formula & symmetry & method & result \\
\hline
epsilon-titanium hydride & - & DFT-r2SCAN & conventional cell volume 42.59 Å³; number of formula units Z 2; volume per atom 7.099 Å³ \\
hexagonal potassium bismuthate & P6₃22 & r2SCAN+rVV10 & cell volume 338.4 Å³; number of atoms in the cell 20; volume per atom 16.92 Å³ \\
monoclinic Pd₃Fe & C2/m & PET-OMat-S (machine-learned potential) & volume of the unit cell (8 atoms) 112.3 Å³ \\
orthorhombic Zr₄C₂N & Cmmm & DFT-r2SCAN & cell volume V (Z = 2) 204.3 Å³ \\